formula, space group, method, result
rhombohedral W5Nb2, R-3m, PET-OMAD-S (machine-learned potential), Hill shear modulus 95.08 GPa; VRH Young's modulus 253.2 GPa; elastic constant C11 377.5 GPa; elastic constant C12 187.4 GPa; elastic constant C13 188.6 GPa; elastic constant C33 369.9 GPa
tetragonal ZrCdN2, I4_1/amd, PET-OMat-S (machine-learned potential), Hill shear modulus 76.52 GPa; VRH Young's modulus 199.5 GPa; elastic constant C11 289.7 GPa; elastic constant C12 159.2 GPa; elastic constant C13 124.9 GPa; elastic constant C33 186.2 GPa
orthorhombic Rh2Pt, Cmcm, PET-OMAD-S (machine-learned potential), Hill shear modulus 108.2 GPa; VRH Young's modulus 288.5 GPa; ν (Hill average) 0.333; polycrystalline P-wave velocity 5.216 km/s; vt (polycrystal) 2.612 km/s; θD from the mean sound velocity 362.0 K
monoclinic CdMgPd4Pt4, C2/m, PET-OMat-S (machine-learned potential), Hill shear modulus 53.23 GPa; VRH Young's modulus 144.4 GPa; maximum zone-centre vibrational frequency of the computational cell 295.3 cm^-1; ν (Hill average) 0.356; polycrystalline P-wave velocity 4.123 km/s; vt (polycrystal) 1.949 km/s
tetragonal AuCs5O2S, P4/mmm, DFT-PBEsol, Hill shear modulus 8.05 GPa; VRH Young's modulus 21.60 GPa; elastic constant C11 38.76 GPa; elastic constant C12 8.73 GPa; elastic constant C13 14.65 GPa
orthorhombic ZnGeSbP, I2_12_12_1, optB88-vdW, Hill shear modulus 31.12 GPa; VRH Young's modulus 78.34 GPa; maximum zone-centre vibrational frequency of the computational cell 304.1 cm^-1; ν (Hill average) 0.259; polycrystalline P-wave velocity 4.473 km/s; vt (polycrystal) 2.552 km/s
orthorhombic BeCaSrP2, Cmc2_1, PET-MAD-S 1.6 (machine-learned potential), Hill shear modulus 36.39 GPa; VRH Young's modulus 90.04 GPa; ν (Hill average) 0.237; polycrystalline P-wave velocity 5.910 km/s; vt (polycrystal) 3.469 km/s; θD from the mean sound velocity 409.7 K
tetragonal AlGaSrS4, P4/nbm, PET-OMAD-S (machine-learned potential), Hill shear modulus 22.44 GPa; VRH Young's modulus 56.22 GPa; elastic constant C11 61.88 GPa; elastic constant C12 20.69 GPa; elastic constant C13 18.94 GPa; elastic constant C33 109.7 GPa
tetragonal SnRaNa2Se4, I-42m, PET-MAD-S 1.6 (machine-learned potential), Hill shear modulus 9.93 GPa; VRH Young's modulus 26.45 GPa; elastic constant C11 51.24 GPa; elastic constant C12 15.35 GPa; elastic constant C13 17.55 GPa; elastic constant C33 34.95 GPa
TaWRu3Co3, P4mm, SevenNet-0 (machine-learned potential), Hill shear modulus 54.51 GPa; VRH Young's modulus 152.9 GPa; elastic constant C11 304.0 GPa; elastic constant C12 218.7 GPa; elastic constant C13 248.3 GPa; elastic constant C33 325.0 GPa
tetragonal Co2WMo5, P-4m2, SevenNet-0 (machine-learned potential), "Hill shear modulus 71.49 GPa; VRH Young's modulus 197.8 GPa; maximum zone-centre vibrational frequency of the computational cell 290.5 cm^-1; energy of mixing ΔE_mix (reference states: Mo3Co and W3Co, both in space group Pm-3n) -15.04 meV/atom; ν (Hill average) 0.383; polycrystalline P-wave velocity 5.872 km/s"
NaMg2InS4, I-42m, DFT-PBEsol, Hill shear modulus 13.12 GPa; VRH Young's modulus 36.01 GPa; elastic constant C11 63.23 GPa; elastic constant C12 40.56 GPa; elastic constant C13 43.19 GPa; elastic constant C33 48.10 GPa